| Crystal | Space group | Theory | Remark | Result |
|---|---|---|---|---|
| hexagonal NiBaO3 | P63mc | PET-OMAD-S (machine-learned potential) | doubtful | cell volume 129.9 Å³; number of atoms in the cell 10 |
| tetragonal VNb2B3 | I4/mmm | DFT-LDA | - | unit-cell volume 132.6 Å³; number of formula units Z 2; volume per atom 11.05 Å³ |
| orthorhombic Rb2SbClF4 | Cmcm | r2SCAN meta-GGA | - | unit-cell volume 664.6 Å³; number of formula units Z 4 |
| rhombohedral GaAlO3 | R3c | PET-OMAD-S (machine-learned potential) | - | volume of the unit cell (hexagonal axes, 30 atoms) 273.5 Å³; volume per atom 9.115 Å³ |
| tetragonal GaLiS2 | P-4m2 | PET-MAD-S 1.6+D3(BJ) (machine-learned potential) | - | volume of the conventional unit cell (4 atoms) 77.45 Å³ |
| Ca3Ni7Si2 | R-3m | HSEsol | - | unit cell volume (hexagonal axes, 36 atoms) 513.8 Å³ |
| La2AuAl7 | P4mm | r2SCAN meta-GGA | - | cell volume 210.2 Å³; number of atoms in the cell 10 |
| Be2SnSiAs4 | I-4 | r2SCAN meta-GGA | - | unit cell volume 329.0 Å³; number of formula units Z 2 |
| monoclinic Sn2Sr | C2/m | PET-OMAD-S (machine-learned potential) | - | unit cell volume (Z = 2) 192.6 Å³ |
| Mg2ZnO3 | Pmmm | rigid-ion Morse (force field) | - | unit-cell volume 112.4 Å³; number of atoms in the cell 12; volume per atom 9.368 Å³ |
| orthorhombic As3InO4Se2 | Amm2 | MACE-MPA-0 (machine-learned potential) | - | volume of the unit cell 308.3 Å³; number of atoms in the cell 20 |
| triclinic Sn2ZnMgP3Sb | P1 | r2SCAN meta-GGA | - | volume of the unit cell 206.7 Å³; number of atoms in the cell 8; volume per atom 25.83 Å³ |
| Ba6AgIn | P-6m2 | r2SCAN meta-GGA | - | volume of the conventional unit cell 355.2 Å³; number of formula units Z 1 |
| InAl3PAs3 | Pm | r2SCAN meta-GGA | - | volume of the conventional unit cell (8 atoms) 187.7 Å³ |
| CaPd3Sb2 | C2/m | r2SCAN meta-GGA | - | conventional cell volume 745.9 Å³; number of formula units Z 6; volume per atom 20.72 Å³ |
| orthorhombic ZnCuO2 | Pna21 | r²SCAN+U | - | conventional cell volume 181.9 Å³; number of atoms in the cell 16 |